{"formula": "CaMgSe2", "sg": "P-4m2", "xc": "DFT-r2SCAN", "volume of the unit cell [Å³]": 122.2, "number of formula units Z": 1, "volume per atom [Å³]": 30.55}
{"formula": "Pt4Cu", "sg": "I4/m", "xc": "DFT-PBEsol", "volume of the conventional unit cell [Å³]": 143.8, "number of formula units Z": 2}
{"formula": "TiVO4", "sg": "Cm, #8", "xc": "DFT-PBE", "cell volume V (24 atoms) [Å³]": 285.3}
{"formula": "K", "sg": "Im-3m", "xc": "TPSS", "unit cell volume (2 atoms) [Å³]": 153.7}
{"formula": "Cs2In2Br3F3", "sg": "R3m, #160", "xc": "DFT (LDA)", "volume of the unit cell (hexagonal axes, 30 atoms) [Å³]": 776.9}
{"formula": "CuHgPCl", "sg": "C2/m, #12", "xc": "r2SCAN+rVV10", "unit cell volume (Z = 4) [Å³]": 329.6}
{"formula": "PbLaCuS3", "sg": "Pnma", "xc": "DFT-r2SCAN", "unit cell volume [Å³]": 536.2, "number of formula units Z": 4, "volume per atom [Å³]": 22.34}
{"formula": "LaCoSn2", "sg": "Pnma", "xc": "DFT-r2SCAN", "conventional cell volume [Å³]": 389.8, "number of formula units Z": 4}
{"formula": "MgBi2S6", "sg": "C2/m", "xc": "DFT-PBEsol", "unit cell volume [Å³]": 432.8, "number of formula units Z": 2}
{"formula": "LuBi3O6", "sg": "P1, #1", "xc": "r2SCAN+U", "unit cell volume (40 atoms) [Å³]": 665.6}
{"formula": "Nb3VAu4Al4", "sg": "C2/m", "xc": "DFT-PBEsol", "volume of the conventional unit cell [Å³]": 387.0, "number of atoms in the cell": 24}
{"formula": "Cs4PaNp3S12", "sg": "Im-3m, #229", "xc": "r2SCAN+rVV10", "conventional cell volume (40 atoms) [Å³]": 1142}
{"formula": "CaGa2", "sg": "P6_3/mmc, #194", "xc": "DFT-r2SCAN", "volume of the conventional unit cell [Å³]": 125.9, "number of atoms in the cell": 6}
{"formula": "Pa14Ni8Cu42Al", "sg": "P-6, #174", "xc": "DFT-r2SCAN", "cell volume V (65 atoms) [Å³]": 965.2}
{"formula": "SbO2F", "sg": "Pnma", "xc": "DFT-r2SCAN", "volume of the conventional unit cell [Å³]": 205.4, "number of formula units Z": 4}
{"formula": "SnPb7Si4", "sg": "P1, #1", "xc": "DFT-r2SCAN", "conventional cell volume (Z = 1) [Å³]": 366.9}
{"formula": "Sr4H4BrCl3", "sg": "I4mm, #107", "xc": "PET-OMAD-S (machine-learned potential)", "volume of the conventional unit cell [Å³]": 463.4, "number of formula units Z": 2}
{"formula": "CrCo", "sg": "P4/mmm", "xc": "DFT-PBE", "unit cell volume (Z = 1) [Å³]": 21.68, "volume per atom [Å³]": 10.84}
{"formula": "wurtzite InP", "xc": "GFN1-xTB (tight binding)", "cell volume V (Z = 2) [Å³]": 106.8, "volume per atom [Å³]": 26.71}
{"formula": "C15 CaAl2", "xc": "DFT (LDA)", "cell volume V (Z = 8) [Å³]": 482.4}
{"formula": "Nd2RhCu", "sg": "P2_1/m, #11", "xc": "DFT-r2SCAN", "cell volume [Å³]": 185.3, "number of formula units Z": 2}
{"formula": "CdCl2-type NiO2", "xc": "MACE-MPA-0+D3(BJ) (machine-learned potential)", "volume of the unit cell (hexagonal axes) [Å³]": 92.73, "number of formula units Z": 3, "volume per atom [Å³]": 10.30}
{"formula": "Na3AuO", "sg": "Pm-3m, #221", "xc": "BLYP+D3(BJ)", "unit cell volume [Å³]": 87.37, "number of atoms in the cell": 5, "volume per atom [Å³]": 17.47}
{"formula": "Pd2MnSi", "sg": "Cmcm, #63", "xc": "DFT-r2SCAN", "unit cell volume (Z = 4) [Å³]": 234.2}